Calculated properties

DFT (r2SCAN) predicts that TaW2 (P-3m1) has a volume-normalised absorption cross-section of a small spherical particle in water over 400–700 nm of 12 μm²/μm³ and a volume-normalised absorption cross-section of a small spherical particle in water over 700–1350 nm of 4.5 μm²/μm³.
DFT (r2SCAN) predicts that tetragonal La2PdAl7 (I4_1md) has a volume-normalised absorption cross-section of a small spherical particle in water over 400–700 nm of 13 μm²/μm³ and a volume-normalised absorption cross-section of a small spherical particle in water over 700–1350 nm of 4.1 μm²/μm³.
DFT (r2SCAN) predicts that TaAu8 (I4/mmm) has a volume-normalised absorption cross-section of a small spherical particle in water over 400–700 nm of 22 μm²/μm³ and a volume-normalised absorption cross-section of a small spherical particle in water over 700–1350 nm of 3.7 μm²/μm³.
DFT (r2SCAN) gives ZrRhPtGa (I-4m2) a volume-normalised absorption cross-section of a small spherical particle in water over 400–700 nm of 9.7 μm²/μm³ and a volume-normalised absorption cross-section of a small spherical particle in water over 700–1350 nm of 3.6 μm²/μm³.
DFT (r2SCAN) gives cubic TaCoCuAl (F-43m) a volume-normalised absorption cross-section of a small spherical particle in water over 400–700 nm of 12 μm²/μm³ and a volume-normalised absorption cross-section of a small spherical particle in water over 700–1350 nm of 3.3 μm²/μm³.
DFT (r2SCAN) predicts that orthorhombic Sr3Tl2Pb (Cmmm) has a volume-normalised absorption cross-section of a small spherical particle in water over 400–700 nm of 34 μm²/μm³ and a volume-normalised absorption cross-section of a small spherical particle in water over 700–1350 nm of 4.6 μm²/μm³.
DFT (r2SCAN) predicts that tetragonal HfNi9Al2 (P4/mmm) has a volume-normalised absorption cross-section of a small spherical particle in water over 400–700 nm of 14 μm²/μm³ and a volume-normalised absorption cross-section of a small spherical particle in water over 700–1350 nm of 2.7 μm²/μm³.
DFT (r2SCAN) predicts that Sc4Pd3Pt (R-3m) has a volume-normalised absorption cross-section of a small spherical particle in water over 400–700 nm of 32 μm²/μm³ and a volume-normalised absorption cross-section of a small spherical particle in water over 700–1350 nm of 6.1 μm²/μm³.